Computed values

With PET-OMat-S (machine-learned potential), we obtain for monoclinic MoNbIr₂O₈ (space group Pm) a unit cell volume (Z = 1) of 138.9 Å³.

Calculations on tetragonal Bi₂ThCa (space group P4/mmm) with r2SCAN meta-GGA yield a unit cell volume of 137.4 Å³ and a number of atoms in the cell of 4.

Calculations on hexagonal potassium fluoride (space group P6₃/mmc) with PET-MAD-S 1.6 (machine-learned potential) yield a unit cell volume of 75.11 Å³, a number of atoms in the cell of 4 and a volume per atom of 18.78 Å³.

With DFT (PBEsol), we obtain for trigonal ordered HgSe₀.₅Te₀.₅ (space group P3m1) a unit cell volume of 127.3 Å³ and a number of atoms in the cell of 4.

Calculations on triclinic Hf₃Te₅ (space group P-1) with r²SCAN+rVV10 yield a unit cell volume (32 atoms) of 917.4 Å³.

With r²SCAN-L, we obtain for cubic Mg₄Te₃Se (space group Pm-3m) a unit cell volume of 196.1 Å³, a number of formula units Z of 1 and a volume per atom of 24.52 Å³.

With r2SCAN meta-GGA, we obtain for hexagonal W₂MgCN₂ (space group P6₃/mmc) a unit cell volume of 119.2 Å³ and a number of atoms in the cell of 12.

With r²SCAN+D3(BJ), we obtain for monoclinic Bi₂Sb₄STe₈ (space group Cm) a unit cell volume (Z = 2) of 977.5 Å³.

Calculations on tetragonal Co₂HfP₂ (space group I4/mmm) with optPBE-vdW yield a unit cell volume (Z = 2) of 128.3 Å³ and a volume per atom of 12.83 Å³.

With SevenNet-l3i5+D3(BJ) (machine-learned potential), we obtain for GeCl4 (space group I-42m) a unit cell volume (10 atoms) of 295.7 Å³ and a volume per atom of 29.57 Å³.

Calculations on cubic Pd₂AgGe (space group Fm-3m) with PET-OMat-S (machine-learned potential) yield a unit cell volume of 255.5 Å³, a number of atoms in the cell of 16 and a volume per atom of 15.97 Å³.

Calculations on tetragonal Ni₄VHf₃ (space group P4/mmm) with N12 yield a unit cell volume (8 atoms) of 116.5 Å³.